DFT results

Crystal; Symmetry; Method; Volume of the conventional unit cell [Å³]; Number of formula units Z; Volume per atom [Å³]
GdBiS₃; Pnma; r2SCAN meta-GGA; 479.0; 4; 23.95